Formula & Symmetry & Case & Functional & Remark & Result \\
\hline
TaPt2 & No. 71 & +1.2% shear deformation between [100] and [010] & PBEsol & - & lowest optical phonon at the zone centre (negative if imaginary) 108.9 cm⁻¹ \\
Ta5WCN5 & P3m1 & - & SevenNet-0 (machine-learned potential) & - & lowest optical phonon at the zone centre (negative if imaginary) 44.08 cm⁻¹ \\
HfTiAg2 & No. 99 & - & MACE-MPA-0 (machine-learned potential) & - & lowest optical phonon at the zone centre (negative if imaginary) 111.4 cm⁻¹ \\
ScPtCuZn & No. 216 & - & r2SCAN & - & lowest optical phonon at the zone centre (negative if imaginary) 94.98 cm⁻¹ \\
L12 Pt3Ag & No. 221 & -1% [110] uniaxial strain & r2SCAN & - & lowest optical phonon at the zone centre (negative if imaginary) 118.9 cm⁻¹ \\
Mn2P & I4/mcm & +3.6% shear strain between [001] and [110] & PET-OMAD-S (machine-learned potential) & - & lowest optical phonon at the zone centre (negative if imaginary) 193.8 cm⁻¹ \\
ZrGeO4 & I41/a & - & PBEsol & - & lowest optical phonon at the zone centre (negative if imaginary) 159.3 cm⁻¹; mean lattice thermal conductivity at 300 K 11.34 W/(m K); lattice thermal conductivity across the c axis at 300 K 12.68 W/(m K); lattice thermal conductivity along the c axis at 300 K 8.672 W/(m K); mean lattice thermal conductivity at 300 K with a single isotope of each element 11.55 W/(m K) \\
Mg2C3 & No. 58 & biaxially strained by -3.6% in the (001) plane & LDA & - & lowest optical phonon at the zone centre (negative if imaginary) 100.8 cm⁻¹; mean electronic relative permittivity 5.694; long-wavelength refractive index (mean over directions) 2.386 \\
WNi2 & No. 71 & biaxially strained by -1% in the (001) plane & HSE06 & - & lowest optical phonon at the zone centre (negative if imaginary) 148.7 cm⁻¹ \\
SbSO & No. 139 & -1% [110] uniaxial strain & HISS & - & lowest optical phonon at the zone centre (negative if imaginary) -135.1 cm⁻¹ \\
Cd3Mg2STe4 & No. 44 & - & PBEsol & - & lowest optical phonon at the zone centre (negative if imaginary) 28.99 cm⁻¹ \\
ScO2 & C2/m & +3% uniaxial strain along [100], other dimensions held & HSE06 & - & lowest optical phonon at the zone centre (negative if imaginary) 199.0 cm⁻¹ \\
GaAl2B2N5 & No. 160 & biaxially strained by -0.75% in the (0001) plane & r2SCAN & - & lowest optical phonon at the zone centre (negative if imaginary) 114.6 cm⁻¹ \\
HgZn2CdSSe3 & No. 8 & biaxially strained by +0.75% in the (001) plane & HSE06 & - & lowest optical phonon at the zone centre (negative if imaginary) 31.35 cm⁻¹ \\
Hg7S6Se & No. 160 & - & PBEsol & metallic, and in good metals electrons carry most of the heat; the lattice part leaves out scattering by electrons, so may be too high & lowest optical phonon at the zone centre (negative if imaginary) 14.89 cm⁻¹; mean lattice thermal conductivity at 300 K 1.013 W/(m K); lattice thermal conductivity across the c axis at 300 K 0.971 W/(m K); mean lattice thermal conductivity at 300 K with a single isotope of each element 1.015 W/(m K) \\
SrMg2Zn2 & No. 139 & - & PET-MAD-S 1.6 (machine-learned potential) & - & lowest optical phonon at the zone centre (negative if imaginary) 101.9 cm⁻¹ \\
Fe5Sn & P-3m1 & - & PBEsol & - & lowest optical phonon at the zone centre (negative if imaginary) 149.0 cm⁻¹ \\
MgCd2S2Se & Imm2 & - & PBEsol & - & lowest optical phonon at the zone centre (negative if imaginary) 48.57 cm⁻¹ \\
wurtzite CdS & No. 186 & [1-100] axis strained by -2.25%, remaining dimensions unchanged & HISS+SOC & - & lowest optical phonon at the zone centre (negative if imaginary) 44.27 cm⁻¹ \\
Sr2Ta2O7 & No. 63 & at 20 GPa & PBEsol & - & lowest optical phonon at the zone centre (negative if imaginary) -128.0 cm⁻¹; mean electronic relative permittivity 4.750; long-wavelength refractive index (mean over directions) 2.179 \\
Sr2CdAsSb & Cmc21 & - & PBEsol & - & lowest optical phonon at the zone centre (negative if imaginary) 49.93 cm⁻¹ \\
Nb4Mo3Pt & No. 47 & biaxially strained by +1.5% in the (001) plane & PBEsol & - & lowest optical phonon at the zone centre (negative if imaginary) 83.46 cm⁻¹ \\
Si2Ge3C & No. 44 & - & HSE06 & - & lowest optical phonon at the zone centre (negative if imaginary) 105.2 cm⁻¹ \\
HgPbCl6 & No. 148 & - & optB88-vdW & - & lowest optical phonon at the zone centre (negative if imaginary) 38.31 cm⁻¹ \\